First-principles data

AFQMC on cohesion (against r2SCAN+rVV10) run on tetragonal AgCd2InSe4 (I-42m) finished: change in cohesive energy on going from DFT to auxiliary-field QMC = -0.11 eV per atom